Simulation summary

[MS-PBEl] InSb₂Te₄ (space group R-3m, No. 166): density of states N(E) averaged over approximately E_F ± 0.2 eV = 0.438 states/eV per atom